First-principles data

IrP₂ (space group P2₁/c); r²SCAN; net magnetic moment: 0.0 μB per atom
SnSbSF3 (space group Pm); r²SCAN; net magnetic moment: 0.0 μB per atom
Sr₂As₂O₇ (space group C2/m); r2SCAN+rVV10; net magnetic moment: 0.0 μB per atom
U₄O₁₁ (space group C2/m); r2SCAN+U; net magnetic moment: 0.0 μB per atom